Calculations on C on Si's site next to P on Si's site in beta-Si3N4 in P63/m with r2SCAN meta-GGA yield a lowest energy found relative to the nearest pair (charge +1, 3.89 Å apart) of 0.36 eV.